r2SCAN meta-GGA predicts that BaCuSb (space group P63/mmc) has a unit cell volume of 175.4 Å³ and a number of formula units Z of 2.
PET-MAD-S 1.6 (machine-learned potential) predicts that fluorite-type MgF2 has a volume of the conventional unit cell of 118.9 Å³ and a number of atoms in the cell of 12.